First-principles data

According to r2SCAN+rVV10 with HSE06 band edges, an arsenic monovacancy in cubic Al4SbAs3 (P-43m) (at the chemical potential limit most favorable to the defect) has an energy of defect formation with the Fermi level at the gap centre of 2.58 eV.

According to r2SCAN with HSE06 band edges, a hydrogen interstitial defect in orthorhombic Ga4CaBaO8 (Imm2) (at the chemical potential limit most favorable to the defect) (remark: further charges may be stable) has an energy of defect formation with the Fermi level at the gap centre of 0.01 eV.

According to r2SCAN with HSE06 band edges, a native strontium interstitial in orthorhombic SrSnO3 (strontium stannate) (Cmcm) (at the chemical potential limit most favorable to the defect) (remark: further charges may be stable) has an energy of defect formation with the Fermi level at the gap centre of 6.49 eV.

According to r2SCAN+rVV10 with HSE06 band edges, a native bromine interstitial in orthorhombic ThSrBr6 (Pmma) (at the chemical potential limit most favorable to the defect) has an energy of defect formation with the Fermi level at the gap centre of 3.19 eV.

At the r2SCAN with HSE06 band edges level, an aluminum antisite on the copper site in hexagonal Al2CuAgO4 (P-6m2) (at the chemical potential limit most favorable to the defect) (remark: further charges may be stable) shows an energy of defect formation with the Fermi level at the gap centre of 5.23 eV.

At the r2SCAN+rVV10 with HSE06 band edges level, a hydrogen interstitial defect in tetragonal CdMgSe2 (P-4m2) (at the chemical potential limit most favorable to the defect) shows an energy of defect formation with the Fermi level at the gap centre of 1.71 eV.

According to r2SCAN with HSE06 band edges, Li on Ca's site in Ca5Ge3O11 (P-1) (site 2i at 0.07 0.45 0.75, in the growth that favours it most) has an energy of defect formation with the Fermi level at the gap centre of 0.54 eV.

According to r2SCAN+rVV10 with HSE06 band edges, interstitial H in HgCd3Te4 (P-43m) (in the growth that favours it most) (remark: further charges may be stable) has an energy of defect formation with the Fermi level at the gap centre of 1.64 eV.

According to r2SCAN with HSE06 band edges, a magnesium antisite on the calcium site in triclinic CaMgP2O7 (calcium magnesium pyrophosphate) (P-1) (at the chemical potential limit most favorable to the defect) has an energy of defect formation with the Fermi level at the gap centre of 0.56 eV.

At the r2SCAN with HSE06 band edges level, a lithium antisite on the tantalum site in ferroelectric lithium tantalate (at the chemical potential limit most favorable to the defect) shows an energy of defect formation with the Fermi level at the gap centre of 2.55 eV.

According to r2SCAN+rVV10 with HSE06 band edges, N on Sb's site in RbSb2 (C2/m) (site 4i at 0.1 0 0.61, in the growth that favours it most) (remark: further charges may be stable) has an energy of defect formation with the Fermi level at the gap centre of 2.97 eV.

According to r2SCAN with HSE06 band edges, a strontium antisite on the zinc site in tetragonal ZnSrAsF (P4/nmm) (at the chemical potential limit most favorable to the defect) has an energy of defect formation with the Fermi level at the gap centre of 2.26 eV.